Computed values

r2SCAN+D4 gives RbBO₂ in R3̄c, #167 a unit cell volume (hexagonal axes, Z = 18) of 1145 Å³.
r2SCAN predicts that Ba₈Pd₁₁ in R3̄m, #166 has a volume of the conventional unit cell (hexagonal axes, 57 atoms) of 1516 Å³.
r2SCAN gives YSc₃InN₅ in Imm2, #44 a unit cell volume of 247.7 Å³ and a number of atoms in the cell of 20.
r2SCAN+rVV10 predicts that NaSc₅Te₈ in C2/m, #12 has a unit cell volume (28 atoms) of 863.8 Å³.
r2SCAN+D3(BJ) gives C4H4S2 in P21 a unit cell volume (Z = 2) of 278.7 Å³.
r2SCAN+rVV10 predicts that SrCaNiZn in R3m has a unit-cell volume (hexagonal axes) of 341.2 Å³ and a number of formula units Z of 3.
PET-OMAD-S (machine-learned potential) predicts that Cs₃NaMoWO₈ in P3m1, #156 has a cell volume of 282.1 Å³, a number of atoms in the cell of 14 and a volume per atom of 20.15 Å³.
EAM (force field) gives L11 CuNi a cell volume V (hexagonal axes, Z = 3) of 67.95 Å³.
r2SCAN gives NaZr₂AsTe₂ in R3̄m, #166 a cell volume (hexagonal axes) of 455.1 Å³, a number of formula units Z of 3 and a volume per atom of 25.28 Å³.
r2SCAN+U gives KVF₄ in Pnma, #62 a unit cell volume of 721.4 Å³ and a number of atoms in the cell of 48.
r2SCAN gives SrLaFeO₄ in I4mm, #107 a cell volume V of 189.1 Å³ and a number of atoms in the cell of 14.
r2SCAN+rVV10 gives Ni2PdBr6 in C2/m a volume of the unit cell of 431.3 Å³ and a number of atoms in the cell of 18.
PBEsol predicts that M-YTaO₄ in C2/c, #15 has a volume of the unit cell (24 atoms) of 290.2 Å³.
r2SCAN-L gives La2Cu3CdSn4 in P-4m2 a unit cell volume of 228.6 Å³ and a number of atoms in the cell of 10.
PBEsol gives K₂Li₂SrP₂ in R3̄m, #166 a unit cell volume (hexagonal axes, 21 atoms) of 611.0 Å³.
r2SCAN gives LiGd₃W₃SiO₁₆ in P4̄, #81 a conventional cell volume of 298.8 Å³, a number of atoms in the cell of 24 and a volume per atom of 12.45 Å³.
PET-OMAD-S (machine-learned potential) gives TaAl in Pm3̄m, #221 a unit cell volume (Z = 1) of 32.78 Å³.
r2SCAN gives GdAlO₃ perovskite a unit-cell volume of 207.4 Å³, a number of atoms in the cell of 20 and a volume per atom of 10.37 Å³.
HSE12s gives ZrIrAgAl in F4̄3m, #216 a volume of the unit cell (16 atoms) of 267.3 Å³ and a volume per atom of 16.71 Å³.
MACE-MPA-0 (machine-learned potential) predicts that GeTaCSn in Pmm2, #25 (remark: doubtful: it relaxed to a cell whose proportions differ from the given one's by over 8%) has a unit cell volume (Z = 1) of 79.34 Å³.
LDA gives HgPbSe₂ in P4̄m2, #115 a unit cell volume of 130.1 Å³ and a number of atoms in the cell of 4.
PBEsol gives BaPbP in P-6m2 a unit cell volume of 93.73 Å³ and a number of formula units Z of 1.
PBE gives MoRu in R3̄m, #166 a unit cell volume (hexagonal axes) of 88.99 Å³, a number of formula units Z of 3 and a volume per atom of 14.83 Å³.
r2SCAN predicts that Ba₅Zr₂P₃ in I4/mmm, #139 has a unit cell volume of 777.2 Å³, a number of formula units Z of 2 and a volume per atom of 38.86 Å³.
PET-OMat-S (machine-learned potential) gives WV₃O₈ in Pmmm, #47 (remark: doubtful: it relaxed to a cell whose proportions differ from the given one's by over 8%) a unit cell volume (Z = 1) of 131.2 Å³ and a volume per atom of 10.93 Å³.
r2SCAN+D3(BJ) gives W₃VS₄Te₄ in Pm, #6 a unit-cell volume (Z = 1) of 264.4 Å³.
LDA gives Pb2MgSe2Te in I4/mmm a volume of the conventional unit cell (12 atoms) of 319.6 Å³ and a volume per atom of 26.63 Å³.
rev-vdW-DF2 gives Ti₂SnPtS₈ in P3m1, #156 a conventional cell volume of 241.5 Å³ and a number of formula units Z of 1.
SevenNet-0 (machine-learned potential) gives Ca₂MgNi₄In₃ in P4̄m2, #115 (remark: doubtful: it relaxed to a cell whose proportions differ from the given one's by over 8%) a unit cell volume (10 atoms) of 198.7 Å³ and a volume per atom of 19.87 Å³.
r2SCAN predicts that GaTaO3 in C2/m has a cell volume of 684.8 Å³ and a number of atoms in the cell of 40.
HISS gives rock-salt PbSe in Fm-3m a unit-cell volume of 232.8 Å³ and a number of atoms in the cell of 8.
r2SCAN gives NiV₂S₄ in C2/m, #12 a conventional cell volume (14 atoms) of 206.1 Å³.